{"compound": "C (110) [Fd3̄m]/IrO₂ (100) [P4₂/mnm] stack, which rearranged", "method": "r²SCAN+rVV10", "remark": "this method missed its lab check", "film material's bulk static relative permittivity normal to the interface": 5.79, "ion-clamped dielectric constant of the film's bulk crystal perpendicular to the film plane": 5.79}
{"compound": "Pbam PbZrO3(001), distorted by relaxation, on Pm-3m RuAl(100)", "method": "r²SCAN+rVV10", "remark": "this method missed its lab check", "film material's bulk static relative permittivity normal to the interface": 89.1, "ion-clamped dielectric constant of the film's bulk crystal perpendicular to the film plane": 5.72}